{"compound": "Ag4TeO5", "space_group": "C2/c", "method": "DFT-r2SCAN", "ρ_calc [g/cm^3]": 7.75, "energy above the convex hull of competing phases [meV atom⁻¹]": 10, "cohesive energy [eV atom⁻¹]": 3.34}
{"compound": "(110)-oriented MgAg2GeTe4 surface", "space_group": "I-42m, tetragonal", "system": "top layer MgGeTe2, then Te", "method": "r2SCAN+rVV10", "WF [eV]": 5.19}
{"compound": "SrNbO3 (010) on top of CaS (100)", "method": "r2SCAN+rVV10 with HSE06 band edges", "remark": "this method failed a lab check: a barrier's change between two metals on one substrate", "n-SBH [eV]": 0.696, "p-SBH [eV]": 2.70}
{"compound": "Sc2O3", "space_group": "Pbca", "system": "+3.6% biaxial strain in the (100) plane, other dimensions held", "method": "DFT-HSE06", "remark": "doubtful", "harmonic average of the effective mass of holes over crystal directions [m_0]": 1.432}